When FeMg₃O₄ (space group No. 11) is calculated with r2SCAN+U, the 3d orbital population per Fe atom (occupied states) is 6.2, the occupied Fe 3d band centre relative to the VBM is -3.82 eV, the 2p orbital population per O atom (occupied states) is 5.5 and the occupied O 2p band centre relative to the VBM is -4.17 eV.
When ZrAg₃Te₄ (space group No. 215) is calculated with r2SCAN+rVV10, the shear modulus is 4.3 GPa, the modulus of elasticity in tension is 12.1 GPa, the lateral contraction ratio ν is 0.40, the mass density is 6.07 g/cm^3, the inverse volume compressibility is 19.5 GPa and the universal elastic anisotropy (AU) is 4.2.
We ran r²SCAN on Ga₂Ag₂Sr (space group No. 139) and found that its CIE L* is 84, its colour parameter a* is 3, its b* coordinate in CIELAB colour space is -2 and its colour coordinate C* (CIELAB) is 4.
When Ni₉CrV₂ (space group No. 123) is calculated with r²SCAN, the unscreened free-electron (Drude) plasma energy is 2.68 eV, the lowest of the three principal unscreened plasma energies is 2.07 eV, the energy of the lowest-lying plasmon is 10.94 eV, the −ε1/ε2 at 633 nm is 0.05, the αs (opaque sample) is 33 % and the visible transmittance T_vis at a film thickness of 10 nm is 10 %.
We ran r²SCAN on GaNbTaC (space group No. 186) and found that its absolute value of the nuclear quadrupole coupling constant of niobium is 26.5 MHz, its position of the highest-frequency peak in the niobium NQR spectrum is 4.41 MHz, its Vzz(Ga) is -13.3 ×10²¹ V/m², its EFG asymmetry (Ga) is 0.00, its absolute value of the nuclear quadrupole coupling constant of gallium is 55.0 MHz and its position of the highest-frequency peak in the gallium NQR spectrum is 27.5 MHz.
We ran revTPSS on ordered In₀.₅Ga₀.₅Te₀.₅S₂.₅ (space group No. 1) (remark: doubtful: it includes the strain energy of another functional's geometry) and found that its formation enthalpy is -0.32 eV per atom.
We ran MACE-MPA-0 (machine-learned potential) on TiSi3C4 (space group R3m) and found that its volume is 11.2 A^3/atom.
When PtSnO₄ (space group No. 109) is calculated with r²SCAN, the formation enthalpy is -1.23 eV per atom.
When CrSi3 (space group Pnma) is calculated with r²SCAN, the theoretical VBM–CBM gap is 0.00 eV.
We ran BEEF-vdW on Sn₂GaAu₂ (space group No. 36) and found that its electronic density of states near the Fermi level (within about 0.4 eV) is 0.292 states/eV per atom.
When GaZn₈Cu₂ (space group No. 12) is calculated with r²SCAN, the Vzz(Cu) is 2.51 ×10²¹ V/m², the EFG asymmetry (Cu) is 0.07, the absolute value of the nuclear quadrupole coupling constant of copper is 13.4 MHz, the position of the highest-frequency peak in the copper NQR spectrum is 6.68 MHz, the Vzz(Ga) is 8.54 ×10²¹ V/m² and the EFG asymmetry (Ga) is 0.51.
We ran r²SCAN on InPt₃Ge₅ (space group No. 44) and found that its volume is 18.7 A^3/atom.
We ran r2SCAN+rVV10 with HSE06 band edges on La on Sr's site in SrCa2Se3 (space group P-3m1) (in the growth that favours it most) and found that its ΔHf (EF = E_VBM + Eg/2) is -0.75 eV.
We ran r2SCAN+U on Rb2GaPuCl6 (space group P21/c) and found that its ΔE_hull is 77 meV/atom and its mass density is 3.54 g/cm^3.
We ran r2SCAN+rVV10 on C5H4CaN2O5 (space group P21/c) and found that its hole effective mass at 3° from the a axis is 0.93 mₑ, its hole eff. mass (b direction) is 14 mₑ and its hole effective mass at 3° from the normal to the ab plane is 19 mₑ.
We ran r²SCAN on spinel Al₂HgS₄ and found that its effective mass of electrons is 0.17 mₑ.